Ga2ScBr5 (space group C2/c, #15) / r2SCAN+rVV10 shifted to the HSE06 gap / static index of refraction (electronic only): 2.24 / high-frequency dielectric constant: 5.00 / refractive index n (λ = 589 nm): 2.38 / zero-frequency electronic birefringence Δn(0): 0.051 / 589 nm birefringence: 0.076 / reciprocal dispersive power: 11
Ce3Ba4O10 (space group I4/mmm, #139) / r2SCAN shifted to the HSE06 gap / static index of refraction (electronic only): 2.00 / high-frequency dielectric constant: 4.00 / refractive index n (λ = 589 nm): 2.05 / zero-frequency electronic birefringence Δn(0): 0.035 / 589 nm birefringence: 0.038 / reciprocal dispersive power: 29
Al2InN3 (space group Cc, #9) / r2SCAN shifted to the HSE06 gap / static index of refraction (electronic only): 2.19 / high-frequency dielectric constant: 4.79 / refractive index n (λ = 589 nm): 2.26 / zero-frequency electronic birefringence Δn(0): 0.033 / 589 nm birefringence: 0.037 / reciprocal dispersive power: 21
elpasolite cesium silver antimony chloride / r2SCAN+rVV10 shifted to the HSE06 gap / static index of refraction (electronic only): 2.07 / high-frequency dielectric constant: 4.28 / refractive index n (λ = 589 nm): 2.22 / direct absorption onset at α = 1 μm⁻¹: 3.26 eV / calculated absorption edge offset above E_g: 1.11 eV / direct absorption onset at α = 10 μm⁻¹: 3.26 eV
K2PbPuBr8 (space group P2/m) / r2SCAN+rVV10 shifted to the HSE06 gap / static index of refraction (electronic only): 1.96 / high-frequency dielectric constant: 3.83 / refractive index n (λ = 589 nm): 2.01 / zero-frequency electronic birefringence Δn(0): 0.139 / 589 nm birefringence: 0.230 / direct absorption onset at α = 1 μm⁻¹: 1.33 eV
TmTl2KF6 (space group P2_1/c, #14) / r2SCAN shifted to the HSE06 gap / static index of refraction (electronic only): 1.65 / high-frequency dielectric constant: 2.73 / refractive index n (λ = 589 nm): 1.68 / zero-frequency electronic birefringence Δn(0): 0.011 / 589 nm birefringence: 0.012 / reciprocal dispersive power: 37
K3(B12H12)Cl (space group R-3m) / r2SCAN shifted to the HSE06 gap / static index of refraction (electronic only): 1.75 / high-frequency dielectric constant: 3.07 / refractive index n (λ = 589 nm): 1.78 / zero-frequency electronic birefringence Δn(0): 0.006 / 589 nm birefringence: 0.007 / reciprocal dispersive power: 43
Cu3ErPb2Sr2O8 (space group P4/mmm, #123) / r2SCAN shifted to the HSE06 gap / static index of refraction (electronic only): 2.44 / high-frequency dielectric constant: 5.97 / refractive index n (λ = 589 nm): 2.73 / zero-frequency electronic birefringence Δn(0): 0.184 / 589 nm birefringence: 0.325 / direct absorption onset at α = 1 μm⁻¹: 2.26 eV
Y2ZrSe5 (space group Pnma) / r2SCAN shifted to the HSE06 gap / static index of refraction (electronic only): 3.02 / high-frequency dielectric constant: 9.11 / refractive index n (λ = 589 nm): 3.48 / zero-frequency electronic birefringence Δn(0): 0.068 / 589 nm birefringence: 0.168 / direct absorption onset at α = 1 μm⁻¹: 2.03 eV
Rb3Sc2UTe6 (space group C2/m) / r2SCAN+rVV10 shifted to the HSE06 gap / static index of refraction (electronic only): 2.59 / high-frequency dielectric constant: 6.69 / refractive index n (λ = 589 nm): 2.63 / zero-frequency electronic birefringence Δn(0): 0.317 / 589 nm birefringence: 0.222 / direct absorption onset at α = 1 μm⁻¹: 1.26 eV
Re2K3OBr10 (space group I422, #97) / r2SCAN+rVV10 shifted to the HSE06 gap / static index of refraction (electronic only): 2.28 / high-frequency dielectric constant: 5.19 / refractive index n (λ = 589 nm): 2.79 / zero-frequency electronic birefringence Δn(0): 0.430 / 589 nm birefringence: 1.014 / direct absorption onset at α = 1 μm⁻¹: 1.32 eV
CuSrSbS3 (space group Pbam, #55) / r2SCAN shifted to the HSE06 gap / static index of refraction (electronic only): 2.57 / high-frequency dielectric constant: 6.59 / refractive index n (λ = 589 nm): 2.85 / zero-frequency electronic birefringence Δn(0): 0.017 / 589 nm birefringence: 0.028 / direct absorption onset at α = 1 μm⁻¹: 2.30 eV
Pb3O2I2 (space group Pnma, #62) / r2SCAN+rVV10 shifted to the HSE06 gap / static index of refraction (electronic only): 2.43 / high-frequency dielectric constant: 5.89 / refractive index n (λ = 589 nm): 2.60 / zero-frequency electronic birefringence Δn(0): 0.031 / 589 nm birefringence: 0.048 / reciprocal dispersive power: 11
K3TmBi2S6 (space group C2/m) / r2SCAN+rVV10 shifted to the HSE06 gap / static index of refraction (electronic only): 2.53 / high-frequency dielectric constant: 6.42 / refractive index n (λ = 589 nm): 2.74 / zero-frequency electronic birefringence Δn(0): 0.225 / 589 nm birefringence: 0.307 / reciprocal dispersive power: 9.3
C8H10O8P2U (space group P2_1/c, #14) / r2SCAN+rVV10 shifted to the HSE06 gap / static index of refraction (electronic only): 1.74 / high-frequency dielectric constant: 3.01 / refractive index n (λ = 589 nm): 1.77 / zero-frequency electronic birefringence Δn(0): 0.161 / 589 nm birefringence: 0.176 / reciprocal dispersive power: 28
Ni2Mn3NbP6O24 (space group P1, #1) / r2SCAN+U shifted to the HSE06 gap / static index of refraction (electronic only): 1.82 / high-frequency dielectric constant: 3.31 / refractive index n (λ = 589 nm): 1.88 / zero-frequency electronic birefringence Δn(0): 0.065 / 589 nm birefringence: 0.077 / direct absorption onset at α = 1 μm⁻¹: 2.83 eV
NbBa2SbO6 (space group Pmmn, #59) / r2SCAN shifted to the HSE06 gap / static index of refraction (electronic only): 2.15 / high-frequency dielectric constant: 4.60 / refractive index n (λ = 589 nm): 2.23 / zero-frequency electronic birefringence Δn(0): 0.160 / 589 nm birefringence: 0.208 / reciprocal dispersive power: 19
Ba2Fe(HP2O7)(P2O7) (space group P1) / r2SCAN+U shifted to the HSE06 gap / static index of refraction (electronic only): 1.69 / high-frequency dielectric constant: 2.87 / refractive index n (λ = 589 nm): 1.72 / zero-frequency electronic birefringence Δn(0): 0.032 / 589 nm birefringence: 0.034 / reciprocal dispersive power: 43
KBi3O4Cl2 (space group Amm2) / r2SCAN shifted to the HSE06 gap + spin-orbit coupling / static index of refraction (electronic only): 2.16 / high-frequency dielectric constant: 4.65 / refractive index n (λ = 589 nm): 2.25 / zero-frequency electronic birefringence Δn(0): 0.174 / 589 nm birefringence: 0.202 / reciprocal dispersive power: 17
TiBi2O5 (space group Cmcm, #63) / r2SCAN shifted to the HSE06 gap / static index of refraction (electronic only): 2.32 / high-frequency dielectric constant: 5.37 / refractive index n (λ = 589 nm): 2.44 / zero-frequency electronic birefringence Δn(0): 0.169 / 589 nm birefringence: 0.234 / reciprocal dispersive power: 13
ZnBeS2 (space group Pna21) / r2SCAN shifted to the HSE06 gap / static index of refraction (electronic only): 2.26 / high-frequency dielectric constant: 5.10 / refractive index n (λ = 589 nm): 2.33 / zero-frequency electronic birefringence Δn(0): 0.028 / 589 nm birefringence: 0.032 / reciprocal dispersive power: 27
C3H8CoN2O6 (space group P2_12_12_1, #19) / r2SCAN+U+rVV10 shifted to the HSE06 gap / static index of refraction (electronic only): 1.56 / high-frequency dielectric constant: 2.44 / refractive index n (λ = 589 nm): 1.58 / zero-frequency electronic birefringence Δn(0): 0.029 / 589 nm birefringence: 0.029 / reciprocal dispersive power: 48
Bi2Ba5 (space group C2/c, #15) / r2SCAN+rVV10 shifted to the HSE06 gap / static index of refraction (electronic only): 4.83 / high-frequency dielectric constant: 23.3 / refractive index n (λ = 589 nm): 3.20 / zero-frequency electronic birefringence Δn(0): 0.279 / 589 nm birefringence: 0.461 / direct absorption onset at α = 1 μm⁻¹: 0.19 eV
NpLi2O4 (space group Imma, #74) / r2SCAN shifted to the HSE06 gap / static index of refraction (electronic only): 1.96 / high-frequency dielectric constant: 3.86 / refractive index n (λ = 589 nm): 2.01 / zero-frequency electronic birefringence Δn(0): 0.282 / 589 nm birefringence: 0.316 / reciprocal dispersive power: 29
BCBF (space group Cm, #8) / r2SCAN shifted to the HSE06 gap / static index of refraction (electronic only): 1.66 / high-frequency dielectric constant: 2.75 / refractive index n (λ = 589 nm): 1.67 / zero-frequency electronic birefringence Δn(0): 0.026 / 589 nm birefringence: 0.027 / reciprocal dispersive power: 63
C11H15Cl2NO2 (space group P2_1, #4) / r2SCAN+rVV10 shifted to the HSE06 gap / static index of refraction (electronic only): 1.68 / high-frequency dielectric constant: 2.84 / refractive index n (λ = 589 nm): 1.71 / zero-frequency electronic birefringence Δn(0): 0.135 / 589 nm birefringence: 0.154 / reciprocal dispersive power: 33
CaSb3O13P3 (space group P2_1/m, #11) / r2SCAN shifted to the HSE06 gap / static index of refraction (electronic only): 1.88 / high-frequency dielectric constant: 3.52 / refractive index n (λ = 589 nm): 1.93 / zero-frequency electronic birefringence Δn(0): 0.105 / 589 nm birefringence: 0.131 / reciprocal dispersive power: 19
dicalcium aluminate (space group Fmmm, #69) / r2SCAN shifted to the HSE06 gap / static index of refraction (electronic only): 1.75 / high-frequency dielectric constant: 3.06 / refractive index n (λ = 589 nm): 1.77 / zero-frequency electronic birefringence Δn(0): 0.026 / 589 nm birefringence: 0.027 / reciprocal dispersive power: 57
SiSe2 (space group P21/c) / r2SCAN+rVV10 shifted to the HSE06 gap / static index of refraction (electronic only): 2.33 / high-frequency dielectric constant: 5.43 / refractive index n (λ = 589 nm): 2.45 / zero-frequency electronic birefringence Δn(0): 0.129 / 589 nm birefringence: 0.166 / reciprocal dispersive power: 15
RbCdPdF6 (space group Imma) / r2SCAN shifted to the HSE06 gap / static index of refraction (electronic only): 1.65 / high-frequency dielectric constant: 2.73 / refractive index n (λ = 589 nm): 1.71 / zero-frequency electronic birefringence Δn(0): 0.037 / 589 nm birefringence: 0.109 / reciprocal dispersive power: 12
UMo5O16 (space group P2) / r2SCAN+U shifted to the HSE06 gap / static index of refraction (electronic only): 2.46 / high-frequency dielectric constant: 6.06 / refractive index n (λ = 589 nm): 2.79 / zero-frequency electronic birefringence Δn(0): 0.216 / 589 nm birefringence: 0.586 / direct absorption onset at α = 1 μm⁻¹: 1.81 eV
Dy2CBrCl (space group P3m1, #156) / r2SCAN+rVV10 shifted to the HSE06 gap / static index of refraction (electronic only): 2.62 / high-frequency dielectric constant: 6.88 / refractive index n (λ = 589 nm): 2.42 / zero-frequency electronic birefringence Δn(0): 0.362 / 589 nm birefringence: 0.178 / direct absorption onset at α = 1 μm⁻¹: 1.55 eV